* Ag1 Al1 S3 Zn1 (Cm, monoclinic): rev-vdW-DF2 cell volume V (12 atoms) 248.9 Å³
* Ga1 La2 Ni1 (P2₁/m, monoclinic): r2SCAN+rVV10 cell volume V (8 atoms) 196.6 Å³
* C2 Co1 Th1 (Amm2, orthorhombic): r2SCAN cell volume V 105.0 Å³, number of atoms in the cell 8
* La3 O24 Th1 W6 (P-1, triclinic): HSE06 cell volume V 1025 Å³, number of atoms in the cell 68
* Co3 V1 (P6₃/mmc, hexagonal): r2SCAN cell volume V 260.4 Å³, number of formula units Z 6
* Ag1 Ga6 Sr1 (P4/mmm, tetragonal): r2SCAN cell volume V (Z = 1) 162.2 Å³, volume per atom 20.27 Å³
* Ag3 In2 Sc1 Te6 (C2, monoclinic): LDA cell volume V 764.6 Å³, number of atoms in the cell 24
* arsenic triiodide (P2₁/c, monoclinic): r2SCAN+D4 cell volume V (16 atoms) 637.4 Å³
* Be1 Sb2 Si1 (I-42d, tetragonal): r2SCAN cell volume V 393.1 Å³, number of atoms in the cell 16
* cadmoselite (cadmium selenide): PBE+D3(BJ) cell volume V 115.4 Å³, number of atoms in the cell 4
* S1 Sb2 Te2 (P2/m, monoclinic): HSE06+D3 cell volume V 298.8 Å³, number of atoms in the cell 10
* Cd2SSe (P3m1): PBEsol cell volume V (4 atoms) 106.2 Å³, volume per atom 26.55 Å³